compound, space group, system, experimental value, method, remark, result
monoclinic GeP, C2/m, -, "GeP (tetragonal high-pressure phase (distorted NaCl), quenched, I4mm): density = 4.9 g/cm³ (X-ray density)", r²SCAN+rVV10, -, modulus of rigidity 27.3 GPa; Young's modulus of elasticity 64.7 GPa; Poisson coefficient 0.19; crystal density 4.02 g/cm^3; bulk modulus 19.2 GPa; Ranganathan–Ostoja-Starzewski anisotropy index 5.9
Ga4AsP3, P-43m, -, -, HSE06+SOC, -, equilibrium electron-hole pair density of the undoped crystal at 900 K 3.6e+14 per cm³
BiAmO2Cl2, P4mm, -, -, r2SCAN meta-GGA, -, calculated smallest valence-to-conduction band separation at the same k-point 0.30 eV; calculated band-gap energy (incl. SOC) 0.00 eV
PbAs2Te4, R-3m, -, -, r2SCAN meta-GGA, -, calculated smallest direct gap 0.707 eV
FeNiSb, F-43m, -, -, r2SCAN meta-GGA, -, crystal density 7.95 g/cm^3; formation energy ΔEcp relative to the most competing phases 107 meV atom⁻¹; atomisation energy per atom 4.02 eV per atom; DOS at the Fermi level 0.10 per eV per atom
BiGaTe, Cm, -, -, r²SCAN+rVV10, -, "interlayer distance in the bulk crystal 6.83 Å; d_min (interlayer, atom to atom) 3.66 Å"
FrCuO2, Cmcm, -, -, r2SCAN meta-GGA, -, E_above_hull 0.0 meV atom⁻¹; crystal density 5.76 g/cm^3; DFT+SOC formation energy -1.102 eV per atom
Pb3CdS2Se2, R3m, "-2.25% biaxial strain in the (11-20) plane, other dimensions held", -, HSE06 hybrid DFT, -, calculated electronic band gap 0.9 eV
amorphous B2Hf2O7 on GaN, -, -, -, r2SCAN meta-GGA, a learned potential made the glass, dielectric layer mass density 5.60 g/cm^3; ε_inf (insulator) 3.05
CrIr2V3O12, Imm2, "temperature: 300, grain: 50", -, r²SCAN+U, without scattering by spins, "phonon thermal conductivity κph in the direction where it is highest, from the Boltzmann equation with r2SCAN+U at 300 K 19.41 W/m·K; average lattice thermal conductivity of the isotopically pure crystal at 300 K (BTE, r2SCAN+U) 16.49 W/m·K; BTE-calculated LTC along the a axis at 300 K using r2SCAN+U 14.63 W/m·K; r2SCAN+U phonon thermal conductivity in the b direction at 300 K from the Boltzmann transport equation 19.41 W/m·K; phonon thermal conductivity in the c direction at 300 K from the BTE with r2SCAN+U force constants 15.32 W/m·K"
MgSb2I2, R3m, (11-26) surface, -, r²SCAN+rVV10, -, surface energy σ 0.5 J/m²
Sr5Sb3F, I4/mcm, -, -, HSE06+SOC, -, relaxation-time-normalized electrical conductivity of the undoped crystal parallel to the a axis at 600 K 0.00045 ×10¹⁸ per Ω m s; relaxation-time-normalized electrical conductivity of the undoped crystal parallel to the a axis at 900 K 0.020 ×10¹⁸ per Ω m s; intrinsic electrical conductivity in the c direction divided by the relaxation time at 600 K 0.00018 ×10¹⁸ per Ω m s; intrinsic electrical conductivity in the c direction divided by the relaxation time at 900 K 0.0079 ×10¹⁸ per Ω m s
InGa3O6, Cm, -, -, r2SCAN meta-GGA, -, r2SCAN electronic dielectric constant 3.88
BaZnGe, P63/mmc, -, -, r2SCAN meta-GGA, -, high-energy cut-off of the phonon spectrum 25 meV
Ca2MnAs2, Cmc21, at 600 K, -, r2SCAN meta-GGA, -, median mean free path of heat-carrying phonons 12 nm; median phonon group velocity (heat-carrying modes) 2.4 km s⁻¹; median lifetime of heat-carrying phonons 4.1 ps
MgZn7O8, P3m1, -, -, r2SCAN meta-GGA, signs depend on the cell's orientation, electronic part of the linear electro-optic coefficient r33 3.75 pm/V; electronic part of the linear electro-optic coefficient r13 -1.42 pm/V; electronic part of the linear electro-optic coefficient r51 -1.40 pm/V; electronic part of the linear electro-optic coefficient r22 0.23 pm/V